Within r2SCAN+U shifted to the HSE06 gap, Gd$_3$O$_{10}$U$_2$ (Cm) is found to have a calculated onset above band gap of 0.10 eV, an onset of direct absorption at 10 per μm of 2.43 eV, a direct absorption at 589 nm of 0.00 per μm and an efficiency of an ideal solar cell 0.5 μm thick by direct absorption of 10.7 %.

Within r2SCAN+rVV10 with HSE06 band edges, Si$_{\mathrm{Cu}}$ in CuLa$_3$Se$_7$Si (P6$_3$) (remark: further charges may be stable) is found to have a zero phonon line (electron capture at charge +2) of 1.31 eV, a relaxation energy (electron capture at charge +2) of 0.26 eV, a mean phonon energy (electron capture at charge +2) of 26 meV, a lower bound on the Huang Rhys factor (electron capture at charge +2) of 10.0, a classical barrier to nonradiative capture (electron capture at charge +2) of 1.03 eV and an emission peak if radiative (electron capture at charge +2) of 1.04 eV.

Be$_2$Li$_2$O$_3$ (C2/c) was studied in r²SCAN, where its electron mass (at 5° from [10−1]) equals 0.67 m_e, its electron mass (along b) equals 0.69 m_e and its electron mass (at 24° from the normal to the ab plane) equals 0.89 m_e.

Within r²SCAN, AgBaF$_6$Ir (P312) is found to have an electrons per atom (filled shells, F 2p) of 5.6 and a band centre from the valence band top (filled shells, F 2p) of -5.10 eV.

Within r²SCAN, the (10$\bar{1}$0) CaPt$_5$ surface (P6/mmm) (CaPt termination above Pt) is found to have a work function of 3.63 eV.

Au$_2$FeNi (P4mm) was studied in r²SCAN, where its reflectance (450 nm) equals 57 %, its reflectance (550 nm) equals 62 %, its reflectance (633 nm) equals 62 % and its reflectance (650 nm) equals 63 %.

Within r²SCAN, BaSrGa4O8 (P-31m) is found to have an energy above hull of 15 meV/atom, a cohesive energy of 5.16 eV/atom and a density of 5.15 g/cm³.

AgBiF$_6$Pd (P4$_2$nm) was studied in r²SCAN (remark: has imaginary modes; without LO-TO splitting), where its top optical phonon equals 464 cm⁻¹.